Simulation summary

La2CoTiS5 (space group Pnma, #62) by r2SCAN+rVV10 -> cell volume 724.0 Å³, number of atoms in the cell 36, volume per atom 20.11 Å³
Fe3CoPd2 (space group P3m1, #156) by GGA-PBEsol -> cell volume (6 atoms) 75.11 Å³
La2O3 (space group R-3c, #167) by LDA -> cell volume (hexagonal axes, 30 atoms) 500.1 Å³, volume per atom 16.67 Å³
C18H10Cl2O2S2 (space group P2_1/c, #14) by rVV10 -> cell volume 743.8 Å³, number of atoms in the cell 68